First-principles data

formula; space group; method; result
omega-Zr; P6/mmm; DFT-LDA; unit cell volume (3 atoms) 64.86 Å³
SnCdZnO4; Pmc2_1, no. 26; r2SCAN meta-GGA; unit cell volume (14 atoms) 166.5 Å³
BiScSe3; P2_1/m, no. 11; r²SCAN50; "unit cell volume 288.6 Å³; number of atoms in the cell 10"
C15H12N4S; P-1, no. 2; r²SCAN+rVV10; "conventional cell volume (64 atoms) 668.8 Å³; volume per atom 10.45 Å³"
Ni3Co3Cu2; R-3m, no. 166; DFT (PBE); unit cell volume (hexagonal axes, Z = 3) 269.9 Å³
VMgO3; Cmcm, no. 63; r2SCAN meta-GGA; unit cell volume (Z = 4) 201.2 Å³
Mg7PbAg16Ge8Se32; P-4, no. 81; HSE06 hybrid DFT; "volume of the conventional unit cell 1692 Å³; number of formula units Z 1; volume per atom 26.44 Å³"
W2Ni; Fm-3m, no. 225; DFT (PBE); "cell volume V 192.7 Å³; number of atoms in the cell 12"
Sn3Ni4Sb; C2/c, no. 15; SevenNet-l3i5 (machine-learned potential); "conventional cell volume 557.8 Å³; number of atoms in the cell 32"
alpha-aluminum orthoarsenate; -; r2SCAN meta-GGA; "conventional cell volume 247.8 Å³; number of formula units Z 3"
Ga2Al2P3As; Amm2, no. 38; GFN1-xTB (tight binding); "volume of the unit cell 352.5 Å³; number of formula units Z 2"
indium(II) sulfide; P6_3/mmc, no. 194; sX-LDA; "unit cell volume 205.0 Å³; number of formula units Z 4"
rubidium iron molybdate; P-3m1, no. 164; BEEF-vdW; "cell volume (Z = 1) 227.0 Å³; volume per atom 18.92 Å³"
AlPdTm; Pnma, no. 62; r2SCAN meta-GGA; "unit cell volume 228.7 Å³; number of formula units Z 4"
Ti2NbHfN4; I4/mmm, no. 139; PET-OMAD-S (machine-learned potential); "unit cell volume (16 atoms) 163.5 Å³; volume per atom 10.22 Å³"
Al5As3Se3; Pmm2, no. 25; rMS-RPBEl; "volume of the conventional unit cell 274.3 Å³; number of formula units Z 1; volume per atom 24.94 Å³"
KRbO; Pnma, no. 62; r²SCAN+rVV10; "volume of the conventional unit cell 248.5 Å³; number of formula units Z 4"
OsMn3Y2Si4; P-4m2, no. 115; PET-OMat-S (machine-learned potential); "unit cell volume (10 atoms) 160.4 Å³; volume per atom 16.04 Å³"
sodium metagermanate; Cmc2_1, no. 36; DFT (PBEsol); conventional cell volume (24 atoms) 332.2 Å³
In4PAsSb2; Aem2, no. 39; GAM; "volume of the unit cell (32 atoms) 1064 Å³; volume per atom 33.24 Å³"
WHf5; Cmmm, no. 65; HSE06 hybrid DFT; "cell volume 257.9 Å³; number of formula units Z 2"
TiVSi4; F222, no. 22; DFT (PBEsol); "unit cell volume (Z = 4) 316.0 Å³; volume per atom 13.17 Å³"
In2TiC; P4/nmm, no. 129; r2SCAN meta-GGA; "unit cell volume 147.9 Å³; number of atoms in the cell 8; volume per atom 18.49 Å³"
PtCs2Cl2Br2; Pmm2, no. 25; r²SCAN0; unit cell volume (Z = 1) 277.8 Å³